| crystal | space group | theory | result | experiment |
|---|---|---|---|---|
| HfPu2NiS5 | Cmc21, #36 | DFT-r2SCAN | E_hull 10 meV per atom; cohesive energy of the solid 5.39 eV atom⁻¹; density of states at the Fermi energy 0.09 per eV per atom; bare electronic specific heat coefficient γ 1.89 mJ/(mol K²); density 8.41 g/cm^3; formation energy with SOC -1.775 eV atom⁻¹ | - |
| Ir5Cr2V | Immm, #71 | DFT-r2SCAN | E_hull 32 meV per atom; cohesive energy of the solid 6.28 eV atom⁻¹; density of states at the Fermi energy 0.69 per eV per atom; bare electronic specific heat coefficient γ 13.04 mJ/(mol K²); density 16.87 g/cm^3; formation energy with SOC -0.371 eV atom⁻¹ | - |
| sigma-AlNb2 | - | DFT-r2SCAN | E_hull 0.0 meV per atom; cohesive energy of the solid 5.83 eV atom⁻¹; density of states at the Fermi energy 0.61 per eV per atom; bare electronic specific heat coefficient γ 4.32 mJ/(mol K²); density 6.89 g/cm^3 | density = 6.87 g/cm³ |
| FeW3B4 | Pmm2, #25 | DFT-r2SCAN | E_hull 48 meV per atom; cohesive energy of the solid 6.99 eV atom⁻¹; density of states at the Fermi energy 0.25 per eV per atom; bare electronic specific heat coefficient γ 4.64 mJ/(mol K²); density 13.63 g/cm^3; formation energy with SOC -0.308 eV atom⁻¹ | - |
| ScLuO2 | R-3m, #166 | DFT-r2SCAN | E_hull 79 meV per atom; cohesive energy of the solid 6.65 eV atom⁻¹; density of states at the Fermi energy 0.18 per eV per atom; bare electronic specific heat coefficient γ 1.68 mJ/(mol K²); density 6.60 g/cm^3 | - |
| Sc4NS3 | Cmmm, #65 | DFT-r2SCAN | E_hull 71 meV per atom; cohesive energy of the solid 5.79 eV atom⁻¹; density of states at the Fermi energy 0.37 per eV per atom; bare electronic specific heat coefficient γ 7.04 mJ/(mol K²); density 3.73 g/cm^3 | - |
| Pd6La5 | Cmmm, #65 | DFT-r2SCAN | E_hull 18 meV per atom; cohesive energy of the solid 4.86 eV atom⁻¹; density of states at the Fermi energy 0.69 per eV per atom; bare electronic specific heat coefficient γ 17.8 mJ/(mol K²); density 8.08 g/cm^3 | - |
| Ga5PtBa2 | Cmcm, #63 | DFT-r2SCAN | E_hull 78 meV per atom; cohesive energy of the solid 3.58 eV atom⁻¹; density of states at the Fermi energy 0.27 per eV per atom; bare electronic specific heat coefficient γ 5.12 mJ/(mol K²); density 7.11 g/cm^3; formation energy with SOC -0.575 eV atom⁻¹ | - |
| ZnIrMnV | F-43m, #216 | DFT-r2SCAN | E_hull 75 meV per atom; cohesive energy of the solid 4.46 eV atom⁻¹; density of states at the Fermi energy 0.68 per eV per atom; bare electronic specific heat coefficient γ 6.40 mJ/(mol K²); density 11.06 g/cm^3; formation energy with SOC -0.330 eV atom⁻¹ | - |
| Zn2Nb4C | Fd-3m, #227 | DFT-r2SCAN | E_hull 74 meV per atom; cohesive energy of the solid 5.47 eV atom⁻¹; density of states at the Fermi energy 0.55 per eV per atom; bare electronic specific heat coefficient γ 9.03 mJ/(mol K²); density 8.17 g/cm^3 | - |
| Ta4CoNi | I422 | DFT-r2SCAN | E_hull 0.0 meV per atom; cohesive energy of the solid 7.09 eV atom⁻¹; density of states at the Fermi energy 0.96 per eV per atom; bare electronic specific heat coefficient γ 13.56 mJ/(mol K²); density 15.15 g/cm^3; formation energy with SOC -0.232 eV atom⁻¹ | - |
| SnSbO4 | I41md, #109 | DFT-r2SCAN | E_hull 154 meV per atom; cohesive energy of the solid 4.39 eV atom⁻¹; density of states at the Fermi energy 0.10 per eV per atom; bare electronic specific heat coefficient γ 1.44 mJ/(mol K²); density 6.56 g/cm^3; formation energy with SOC -1.518 eV atom⁻¹ | - |